Calculated properties

r²SCAN+rVV10 predicts that the barium calcium arsenide BaCa2As2 (#164) has an rms vibrational amplitude of barium in the c direction at 298 K of 0.105 Å, an rms thermal displacement of Ba atoms normal to the c axis at 298 K of 0.111 Å, an rms vibrational amplitude of calcium in the c direction at 298 K of 0.109 Å, an rms thermal displacement of Ca atoms normal to the c axis at 298 K of 0.106 Å, an rms vibrational amplitude of arsenic in the c direction at 298 K of 0.106 Å and an rms thermal displacement of As atoms normal to the c axis at 298 K of 0.101 Å. r2SCAN predicts that ordered HgGe0.5Si0.5P2 (#82) has an rms vibrational amplitude of mercury in the c direction at 298 K of 0.133 Å, an rms thermal displacement of Hg atoms normal to the c axis at 298 K of 0.125 Å, an rms vibrational amplitude of germanium in the c direction at 298 K of 0.084 Å, an rms thermal displacement of Ge atoms normal to the c axis at 298 K of 0.085 Å, an rms vibrational amplitude of silicon in the c direction at 298 K of 0.083 Å and an rms thermal displacement of Si atoms normal to the c axis at 298 K of 0.084 Å. r²SCAN+rVV10 gives Tl2MnGeTe4 (#121) an rms vibrational amplitude of thallium in the c direction at 298 K of 0.174 Å, an rms thermal displacement of Tl atoms normal to the c axis at 298 K of 0.214 Å, an rms vibrational amplitude of manganese in the c direction at 298 K of 0.116 Å, an rms thermal displacement of Mn atoms normal to the c axis at 298 K of 0.174 Å, an rms vibrational amplitude of germanium in the c direction at 298 K of 0.110 Å and an rms thermal displacement of Ge atoms normal to the c axis at 298 K of 0.133 Å. r2SCAN predicts that Y6SeO12 (#148) has an rms vibrational amplitude of yttrium in the c direction at 298 K of 0.064 Å, an rms thermal displacement of Y atoms normal to the c axis at 298 K of 0.065 Å, an rms vibrational amplitude of selenium in the c direction at 298 K of 0.054 Å, an rms thermal displacement of Se atoms normal to the c axis at 298 K of 0.054 Å, an rms vibrational amplitude of oxygen in the c direction at 298 K of 0.074 Å and an rms thermal displacement of O atoms normal to the c axis at 298 K of 0.076 Å. r²SCAN+rVV10 predicts that LaAu3(CN)6·3H2O (#193) has an rms vibrational amplitude of lanthanum in the c direction at 298 K of 0.079 Å, an rms thermal displacement of La atoms normal to the c axis at 298 K of 0.108 Å, an rms vibrational amplitude of gold in the c direction at 298 K of 0.106 Å, an rms thermal displacement of Au atoms normal to the c axis at 298 K of 0.146 Å, an rms vibrational amplitude of carbon in the c direction at 298 K of 0.110 Å and an rms thermal displacement of C atoms normal to the c axis at 298 K of 0.149 Å. r2SCAN predicts that LiUNbO6 (P21/c) has an rms displacement of Nb along the a axis at 298 K of 0.081 Å, a √⟨u_b²⟩ of Nb at 298 K of 0.057 Å, an rms vibrational amplitude of niobium in the c direction at 298 K of 0.061 Å, an rms displacement of O along the a axis at 298 K of 0.100 Å, a √⟨u_b²⟩ of O at 298 K of 0.094 Å and an rms vibrational amplitude of oxygen in the c direction at 298 K of 0.097 Å. r²SCAN+rVV10 gives Ba2GaSbO (#11) an rms displacement of Sb along the a axis at 298 K of 0.103 Å, a √⟨u_b²⟩ of Sb at 298 K of 0.099 Å, an rms vibrational amplitude of antimony in the c direction at 298 K of 0.111 Å, an rms displacement of O along the a axis at 298 K of 0.109 Å, a √⟨u_b²⟩ of O at 298 K of 0.108 Å and an rms vibrational amplitude of oxygen in the c direction at 298 K of 0.124 Å. r²SCAN+rVV10 gives the chromium sulfide CrS2 (#160) an rms vibrational amplitude of chromium in the c direction at 298 K of 0.089 Å, an rms thermal displacement of Cr atoms normal to the c axis at 298 K of 0.068 Å, an rms vibrational amplitude of sulfur in the c direction at 298 K of 0.090 Å and an rms thermal displacement of S atoms normal to the c axis at 298 K of 0.080 Å. r2SCAN gives the neodymium gallium oxide Nd3GaO6 (#36) an rms displacement of O along the a axis at 298 K of 0.085 Å, a √⟨u_b²⟩ of O at 298 K of 0.081 Å and an rms vibrational amplitude of oxygen in the c direction at 298 K of 0.078 Å. r2SCAN predicts that the samarium manganese aluminum sulfide Sm3MnAlS7 (#173) has an rms vibrational amplitude of samarium in the c direction at 298 K of 0.094 Å, an rms thermal displacement of Sm atoms normal to the c axis at 298 K of 0.089 Å, an rms vibrational amplitude of manganese in the c direction at 298 K of 0.095 Å, an rms thermal displacement of Mn atoms normal to the c axis at 298 K of 0.101 Å, an rms vibrational amplitude of aluminum in the c direction at 298 K of 0.078 Å and an rms thermal displacement of Al atoms normal to the c axis at 298 K of 0.093 Å. r²SCAN+U predicts that In2AlVO6 (R3) has an rms vibrational amplitude of indium in the c direction at 298 K of 0.070 Å, an rms thermal displacement of In atoms normal to the c axis at 298 K of 0.060 Å, an rms vibrational amplitude of aluminum in the c direction at 298 K of 0.065 Å, an rms thermal displacement of Al atoms normal to the c axis at 298 K of 0.061 Å, an rms vibrational amplitude of vanadium in the c direction at 298 K of 0.061 Å and an rms thermal displacement of V atoms normal to the c axis at 298 K of 0.057 Å. r2SCAN gives CaPtO3 (Cmcm) an rms displacement of O along the a axis at 298 K of 0.070 Å, a √⟨u_b²⟩ of O at 298 K of 0.069 Å and an rms vibrational amplitude of oxygen in the c direction at 298 K of 0.072 Å.